{"compound": "Nb₇Re₃Ru₂Ge₆", "space_group": "P1", "method": "DFT (r2SCAN)", "unit cell volume (Z = 1) [Å³]": 284.2}
{"compound": "Sr₄MgCdP₂As₂", "space_group": "Pm", "method": "DFT-PBEsol", "unit cell volume [Å³]": 273.9, "number of formula units Z": 1}
{"compound": "Ti₃Ru", "space_group": "Immm", "method": "PET-OMat-S (machine-learned potential)", "unit cell volume [Å³]": 126.1, "number of formula units Z": 2}
{"compound": "La₄AlGa₃O₁₂", "space_group": "P-1", "method": "hybrid DFT (HSE06)", "unit cell volume [Å³]": 230.8, "number of atoms in the cell": 20, "volume per atom [Å³]": 11.54}
{"compound": "Bi₂Se₂Te", "space_group": "R3m", "method": "rVV10", "cell volume (hexagonal axes, Z = 3) [Å³]": 478.0, "volume per atom [Å³]": 31.87}
{"compound": "Hf₂AsN", "space_group": "P6₃/mmc", "method": "DFT (r2SCAN)", "volume of the unit cell [Å³]": 121.9, "number of formula units Z": 2, "volume per atom [Å³]": 15.24}
{"compound": "Hg₇S₄Se₃", "space_group": "R3m", "method": "PET-OMAD-S+D3(BJ) (machine-learned potential)", "volume of the conventional unit cell (hexagonal axes, Z = 3) [Å³]": 1089, "volume per atom [Å³]": 25.93}
{"compound": "Ru2Rh", "space_group": "Cmcm", "method": "DFT (r2SCAN)", "unit-cell volume (12 atoms) [Å³]": 163.2}
{"compound": "Ta₂VRh", "space_group": "P4/mmm", "method": "optPBE-vdW", "unit-cell volume [Å³]": 63.99, "number of formula units Z": 1, "volume per atom [Å³]": 16.00}
{"compound": "Ca₂PdAu", "space_group": "Fm-3m", "method": "DFT (r2SCAN)", "conventional cell volume (Z = 4) [Å³]": 361.1, "volume per atom [Å³]": 22.57}
{"compound": "C6H2Br2N2O", "space_group": "P212121", "method": "rVV10", "volume of the unit cell [Å³]": 716.9, "number of atoms in the cell": 52}
{"compound": "V₂MnGa", "space_group": "Immm", "method": "DFT (r2SCAN)", "conventional cell volume (8 atoms) [Å³]": 110.1, "volume per atom [Å³]": 13.76}
{"compound": "Hf3W2N5", "space_group": "R-3m", "method": "MACE-MPA-0 (machine-learned potential)", "volume of the unit cell (hexagonal axes, Z = 3) [Å³]": 334.5}
{"compound": "Sn2Zn3SSe4", "space_group": "Cm", "method": "DFT (LDA)", "unit cell volume [Å³]": 411.4, "number of formula units Z": 2}
{"compound": "MnAg₁₀", "space_group": "C2/m", "method": "PET-OMat-S (machine-learned potential)", "unit cell volume [Å³]": 387.2, "number of formula units Z": 2}
{"compound": "Ba3SnSe3S", "space_group": "R3m", "method": "r2SCAN+rVV10", "unit cell volume (hexagonal axes, 24 atoms) [Å³]": 814.1, "volume per atom [Å³]": 33.92}